Calculated properties

According to DFT (PBEsol), Mn2FeGa7N10 in P-4m2 has a cell volume (Z = 1) of 215.8 Å³. According to r2SCAN meta-GGA, Ca3Y6Cu5Si5 in Amm2 has a volume of the conventional unit cell of 837.5 Å³, a number of atoms in the cell of 38 and a volume per atom of 22.04 Å³. At the r2SCAN meta-GGA level, tetragonal Ga16Fe3Sc4 in P4/mmm shows a cell volume (23 atoms) of 374.7 Å³. According to DFT (PBEsol), tetragonal Yb2Sb4O8BrCl in I4/mmm has a volume of the unit cell of 486.0 Å³ and a number of formula units Z of 2. According to r2SCAN meta-GGA, MgCd2Hg2S5 in C2/m has a cell volume of 404.8 Å³, a number of formula units Z of 2 and a volume per atom of 20.24 Å³. At the r2SCAN meta-GGA level, monoclinic CrVB2 in Pm shows a cell volume V of 34.36 Å³, a number of formula units Z of 1 and a volume per atom of 8.591 Å³. At the rVV10 level, triclinic C44H34N2S6 in P-1 shows a volume of the unit cell of 861.6 Å³, a number of atoms in the cell of 86 and a volume per atom of 10.02 Å³. At the r2SCAN meta-GGA level, tetragonal SnCa2GeO6 in I4/m shows a unit cell volume of 229.2 Å³ and a number of formula units Z of 2. According to r2SCAN meta-GGA, tetragonal Ir5Ru in P4/mmm has a unit-cell volume of 84.53 Å³ and a number of formula units Z of 1. At the optPBE-vdW level, trigonal Al2In3BSb6 in P3m1 shows a unit cell volume of 380.2 Å³ and a number of formula units Z of 1. At the WC level, ZrTiMo in P3m1 shows a cell volume (Z = 1) of 52.61 Å³. According to rVV10, Ta5NbC3Se6 in Cm has a unit cell volume of 537.3 Å³ and a number of formula units Z of 2.